DFT results

Crystal, Symmetry, Theory, Result
InNb4Ti2Zr, "P4/mmm, No. 123", r²SCAN, unit-cell volume (Z = 1) 150.1 Å³
Bi2ZnCaBa, "Cmc21, No. 36", GGA-PBEsol, unit cell volume 640.0 Å³; number of atoms in the cell 20
Pt2Bi3, P63/mmc, r²SCAN, unit cell volume (10 atoms) 249.8 Å³; volume per atom 24.98 Å³
GaCuV2, "P4/mmm, No. 123", r²SCAN, conventional cell volume (Z = 1) 51.78 Å³
CrMn2O5, "P-1, No. 2", r²SCAN, unit cell volume (Z = 2) 157.4 Å³; volume per atom 9.840 Å³
SbTeBr, "P21/m, No. 11", r2SCAN+D3(BJ), unit-cell volume (6 atoms) 204.2 Å³
zinc blende SiSn, -, BLYP, unit cell volume 241.0 Å³; number of atoms in the cell 8
NaCuHfSe3, Cmcm, r²SCAN, volume of the unit cell (Z = 4) 524.2 Å³
rock salt ScAs, -, optB88-vdW, conventional cell volume (Z = 4) 165.7 Å³
K2TeBr6, "P4/mnc, No. 128", r²SCAN, volume of the conventional unit cell 618.2 Å³; number of atoms in the cell 18; volume per atom 34.34 Å³
PdPt2Bi2, R-3m, r²SCAN, "unit cell volume (hexagonal axes, Z = 3) 320.6 Å³; volume per atom 21.37 Å³"
InGeI3, "Pna21, No. 33", r2SCAN+rVV10, unit cell volume 742.0 Å³; number of formula units Z 4